First-principles data

formula & symmetry & functional & volume of the conventional unit cell [Å³] & number of atoms in the cell \\
\hline
ordered Ba$_{0.75}$Ca$_{0.25}$TaIr & I4mm, tetragonal & PET-OMat-S (machine-learned potential) & 664.2 & 24 \\
La$_2$InSi$_2$ & Immm, orthorhombic & DFT-r2SCAN & 253.5 & 10 \\